r2SCAN+rVV10 and r2SCAN predicts that Tl3SbS3 [R3m] has a maximum squared thickness-shear coupling factor of 1.6 %, a maximum effective transverse piezoelectric coefficient e31,f of 0.12 C m⁻² and a largest piezoelectric energy harvesting (PEH) figure of merit of 0.07 GPa.

r2SCAN+U+rVV10 and HSE06 predicts that CoMnO4 [Pmc2_1] has a maximum squared thickness-shear coupling factor of 0.4 %, a maximum effective transverse piezoelectric coefficient e31,f of 0.10 C m⁻² and a largest piezoelectric energy harvesting (PEH) figure of merit of 0.12 GPa.

r²SCAN gives TiMnIrGe [F-43m] a maximum squared thickness-shear coupling factor of 0.5 %, a maximum effective transverse piezoelectric coefficient e31,f of 0.62 C m⁻² and a largest piezoelectric energy harvesting (PEH) figure of merit of 0.84 GPa.

r²SCAN predicts that BeSnP2 [I-42d] has a maximum squared thickness-shear coupling factor of 0.0 %, a maximum effective transverse piezoelectric coefficient e31,f of 0.06 C m⁻² and a largest piezoelectric energy harvesting (PEH) figure of merit of 0 GPa.

r²SCAN gives AgScCr2O8 [I-4m2] a maximum squared thickness-shear coupling factor of 4.3 %, a maximum effective transverse piezoelectric coefficient e31,f of 0.55 C m⁻² and a largest piezoelectric energy harvesting (PEH) figure of merit of 2.0 GPa.

r2SCAN+U and HSE06 predicts that MgFeCrO4 [P4_122] has a maximum squared thickness-shear coupling factor of 0.0 %, a maximum effective transverse piezoelectric coefficient e31,f of 0.03 C m⁻² and a largest piezoelectric energy harvesting (PEH) figure of merit of 0.01 GPa.

r2SCAN and HSE06 gives Gd3InO6 [Cmc2_1] a maximum squared thickness-shear coupling factor of 4.5 %, a maximum effective transverse piezoelectric coefficient e31,f of 0.68 C m⁻² and a largest piezoelectric energy harvesting (PEH) figure of merit of 3.3 GPa.

r2SCAN+rVV10 and r2SCAN predicts that BiInSe3 [R3m] has a maximum squared thickness-shear coupling factor of 33.3 %, a maximum effective transverse piezoelectric coefficient e31,f of 3.09 C m⁻² and a largest piezoelectric energy harvesting (PEH) figure of merit of 17.3 GPa.